Computed values

formula & space group & system & functional & remark & result \\
\hline
ZnMnFe$_{4}$O$_{8}$ & F$\bar{4}$3m & temperature: 300 K & r2SCAN+U & - & median mean free path (MFP) of heat-conducting phonons 140 nm; median group velocity of heat-carrying phonons 3.5 km/s; median phonon scattering time for heat-carrying modes 34 ps \\
Al$_{2}$Si$_{4}$O$_{10}$(O$_{2}$) & P$\bar{1}$ & valence-band holes & r2SCAN+SOC & The holes are so heavy that they may hop rather than move in bands, which the calculation assumes & Seebeck coefficient at 300 K and a carrier concentration of 1e+18 cm⁻³ 780 μV K⁻¹; Seebeck coefficient at 300 K and a carrier concentration of 1e+19 cm⁻³ 581 μV K⁻¹; Seebeck coefficient at 300 K and a carrier concentration of 1e+20 cm⁻³ 382 μV K⁻¹; Seebeck coefficient at 300 K and a carrier concentration of 1e+21 cm⁻³ 175 μV K⁻¹ \\